First-principles data

monoclinic In3Al2SbSe6 (C2/m) by PET-MAD-S 1.6 (machine-learned potential) -> volume of the unit cell (24 atoms) 598.6 Å³, volume per atom 24.94 Å³